We ran r2SCAN+rVV10 on orthorhombic Ag2 Bi1 Sn1 (space group Pbcm) and found that its closest Ag–Ag contact distance is 2.78 Å, its Ag–Sn nearest-neighbor distance is 2.85 Å and its Ag–Bi nearest-neighbor distance is 2.98 Å.
When tetragonal Br5 Cl1 Rb2 Ta1 (space group I4mm) is calculated with r2SCAN+rVV10, the Ta–Cl nearest-neighbor distance is 2.36 Å, the Ta–Br nearest-neighbor distance is 2.52 Å and the Rb–Br nearest-neighbor distance is 3.64 Å.
We ran DFT-r2SCAN on orthorhombic Ir1 O6 Rb1 U1 (space group Imma) and found that its Ir–O nearest-neighbor distance is 1.85 Å, its U–O nearest-neighbor distance is 2.05 Å and its Rb–O nearest-neighbor distance is 3.28 Å.
We ran r2SCAN+rVV10 on tetragonal Cs1 Cu1 Na2 S2 (space group I4/mmm) and found that its Cu–S nearest-neighbor distance is 2.10 Å, its Na–S nearest-neighbor distance is 2.77 Å and its Cs–Cu nearest-neighbor distance is 3.47 Å.
We ran DFT-r2SCAN on rhombohedral Al4 Ga1 (space group R-3m) and found that its closest Al–Al contact distance is 2.82 Å and its Ga–Al nearest-neighbor distance is 2.84 Å.
We ran r2SCAN+rVV10 on tetragonal Cu2 Si1 Te4 (space group I-42m) and found that its Cu–Te nearest-neighbor distance is 2.52 Å and its Si–Te nearest-neighbor distance is 2.54 Å.
We ran DFT-r2SCAN on ZrNiGe2 (space group P4/nmm) and found that its Ni–Ge nearest-neighbor distance is 2.38 Å, its closest Ge–Ge contact distance is 2.67 Å and its Zr–Ge nearest-neighbor distance is 2.82 Å.
We ran DFT-r2SCAN on orthorhombic Hf1 Ni2 Pt1 (space group Cmcm) and found that its Ni–Pt nearest-neighbor distance is 2.57 Å and its Hf–Ni nearest-neighbor distance is 2.63 Å.